Computed values

cubic K4NaCd3F12 [Im-3m]
functional: HSE06
calculated gap of one spin: 6.24 eV

trigonal K3NaMn2Cl9 [P-3m1]
functional: HSE06
calculated gap of one spin: 5.21 eV

orthorhombic Sr4Ru3O12 [Pmn21]
functional: HSE06
calculated gap of one spin: 1.33 eV

trigonal AcPa2O6 [P-3m1]
functional: HSE06
calculated gap of one spin: 5.45 eV

monoclinic AgMnF5 [C2/c]
functional: HSE06
calculated gap of one spin: 4.83 eV

triclinic La4Ni3FeO12 [P-1]
functional: HSE06
calculated gap of one spin: 3.83 eV

tetragonal BaAc2Mn2O7 [I4/mmm]
functional: HSE06
calculated gap of one spin: 4.80 eV

rhombohedral NaMn3(CO3)4 [R32]
functional: HSE06
calculated gap of one spin: 6.21 eV

rhombohedral Ca4Pu3RuN8 [R-3m]
functional: HSE06
calculated gap of one spin: 2.29 eV

RbMnTe2 [I-4m2]
functional: HSE06
calculated gap of one spin: 2.88 eV

RbCr(PO4)2 [P-3]
functional: HSE06
calculated gap of one spin: 3.92 eV

NaEu3Ti4O12 [Pm]
functional: HSE06
calculated gap of one spin: 3.91 eV